DFT results

anti-CdCl2-type Cs₂O [R3̄m, no. 166], (112̄0)-oriented surface, thickness t = 8.3 Å by PBE0@PBE -> VBM depth below vacuum 3.57 eV
Cs₅BiMo₄O₁₆ [C2/c, no. 15], Mo-site Nb, at (0.21, 0.31, 0.64), Wyckoff 8f by HSE06 -> (2+/+) CTL above the VBM 0.83 eV, (2+/+) CTL below the CBM 4.04 eV, (+/−) CTL above the VBM 1.38 eV, (+/−) CTL below the CBM 3.49 eV
Pb₅S₂I₆ [C2/m, no. 12] by r2SCAN+rVV10 and r2SCAN -> Froehlich coupling parameter of the electron polaron 2.59, electron polaron binding energy 39 meV, effective mass of the electron polaron 1.1 m_e, valence-band Fröhlich constant 3.00, hole-polaron binding energy E_b 45 meV, polaron effective mass m_p* (holes) 1.7 m_e
SrPt₃ZnB [P6/mmm, no. 191] by r2SCAN (remark: metallic, and in good metals electrons carry most of the heat) -> ratio of bulk modulus to shear modulus 2.24, longitudinal speed of sound 4.36 km s⁻¹, sound velocity v_T (shear mode) 2.31 km s⁻¹, mean acoustic wave velocity 2.58 km s⁻¹, θ_D 302 K, glass limit of κ_lat 0.77 W/mK